DFT results

formula	space group	case	functional	share of the heat-carrying phonons' scattering that is by four-phonon collisions at 300 K by the Boltzmann equation in r2SCAN [%]	free path beyond which half of the heat is carried at 300 K by the Boltzmann equation in r2SCAN [nm]
Na5InSe4	Pbca	temperature: 300	r²SCAN+rVV10	9.2	35.5